DFT results

formula  symmetry  system  theory  remark  result
3R-Ta2CS2  R-3m  -  r²SCAN+rVV10  -  nearest neighbours (Ta–C) 2.23 Å; nearest neighbours (Ta–S) 2.48 Å
cubic GeTe(100)/SrCaGe(100) interface  -  -  r²SCAN+rVV10  -  work of separation 1.11 J/m²; shortest distance across 2.36 Å; interface dipole 2.00 eV
PbUHfS6 (lead uranium hafnium sulfide)  P-31c  -  r²SCAN+rVV10  -  field gradient Vzz (S) 2.74 ×10²¹ V/m²; field gradient's asymmetry (S) 0.36; quadrupole coupling size (S) 4.59 MHz; highest NQR line (S) 2.34 MHz
Mn2Pd6Au  Fmmm  -  r²SCAN  -  elastic constant (C44) 88.6 GPa; elastic constant (C55) 68.7 GPa; elastic constant (C66) 86.0 GPa
La3SnN2 (lanthanum tin nitride)  Pmmn  -  HSE  -  calculated band gap 0.00 eV
Li2GaAlS4 (lithium gallium aluminum sulfide)  I-4  -  HSE  -  calculated least direct gap 4.59 eV; density 2.48 g/cm³; energy above competing phases 2 meV/atom
(001)-oriented Na2PdN4O12 surface  P21/c  terminated by a half layer of O over O, N, O, a half layer of O and Na  r²SCAN  -  filled surface states above valence top 0.27 eV; tensile surface stress averaged over directions 0.0 N/m
V-Fe-Al compound VFe2Al3  P-3m1  (11-20) slab  r²SCAN  -  surface energy 1.81 J/m²
Mg-Pd-In compound MgPd9In2  P4/mmm  -  r²SCAN  -  interband ε2 (0.5 eV) 85; interband ε2 (0.75 eV) 43; interband ε2 (1 eV) 26; interband ε2 (1.25 eV) 19; interband ε2 (1.5 eV) 24; interband ε2 (2 eV) 25
Sc-Ag-Ga compound ScAg2Ga  F-43m  -  r²SCAN  -  mean Bader basin volume (Sc) 11.5 Å³; mean Bader basin volume (Ag) 19.9 Å³; mean Bader basin volume (Ga) 19.6 Å³
Li-Cu-Ga compound Li3Cu4Ga2  P-3m1  -  r²SCAN  -  unscreened plasma energy of free electrons 7.58 eV; least unscreened plasma energy over polarisations 6.26 eV; lowest plasmon 13.84 eV; plasmonic quality −ε1/ε2 at 633 nm 4.2; sunlight absorbed by an opaque piece 17 %; daylight through a 10 nm film 53 %
MgCr2O10P2  P-1  -  r²SCAN+U  -  elastic constant (C45) 10.4 GPa; elastic constant (C46) 6.4 GPa; elastic constant (C56) 0.1 GPa
Ca-Zn-Bi compound Ca5Zn2Bi  I4/mcm  -  r²SCAN  -  field gradient Vzz (Zn) -1.77 ×10²¹ V/m²; field gradient's asymmetry (Zn) 0.42; quadrupole coupling size (Zn) 5.24 MHz; highest NQR line (Zn) 1.52 MHz; field gradient Vzz (Bi) 8.07 ×10²¹ V/m²; field gradient's asymmetry (Bi) 0.00
Pd(111) contact on Ba2ZnSb2(010)  -  -  r²SCAN+rVV10 with HSE06 band edges  this method failed a lab check: a barrier's change between two metals on one substrate  electron barrier 0.33 eV; hole barrier 0.29 eV
Ca3SbBr3  Pm-3m  tin-on-antimony substitution (Sn_Sb), 1 of 4 replaced  GGA-PBEsol  -  substitution energy 2.13 eV
Gd8Rh5C12 (gadolinium rhodium carbide)  C2/m  -  r²SCAN  -  elastic constant (C46) 9.8 GPa
CuLaPI  R-3m  -  r²SCAN+rVV10 shifted to the HSE06 gap  -  calculated onset above band gap 0.38 eV; onset of direct absorption at 10 per μm 2.19 eV; direct absorption at 589 nm 4.8 per μm; efficiency of an ideal solar cell 0.5 μm thick by direct absorption 19.9 %
La2Cu2O5 (lanthanum copper oxide)  Pbam  -  r²SCAN+U  -  calculated least direct gap 1.79 eV
EuNi4B (europium nickel boride)  P6/mmm  -  r²SCAN  -  states at the Fermi level 0.97 per eV per atom
KLiO (potassium lithium oxide)  P4/nmm  -  r²SCAN  -  lowest optical phonon at the zone centre (negative if imaginary) 131.3 cm⁻¹
MnInF3  Ama2  -  r²SCAN+U  elastically unstable  elastic constant (C44) 1.6 GPa; elastic constant (C55) -3.4 GPa; elastic constant (C66) 9.9 GPa
P-62m Pd2Si(10-10) on Pn-3m SiC2N4(100)  -  -  r²SCAN+rVV10 with HSE06 band edges  this method failed a lab check: a barrier's change between two metals on one substrate  electron barrier 3.21 eV; hole barrier 2.35 eV
Ga3P2As  Immm  -  LDA  -  density of states within about 0.2 eV of the Fermi level 0.516 states/eV per atom
a-TaO1.52N0.65/1L MoS2 interface  -  -  dielectric-dependent PBE0  a learned potential made the glass; this method failed its lab check  calculated insulator gap 3.812 eV